GFN1-xTB (tight binding) predicts that In4AlP3As2 (space group R3m) has a volume of the conventional unit cell (hexagonal axes) of 766.0 Å³, a number of formula units Z of 3 and a volume per atom of 25.53 Å³.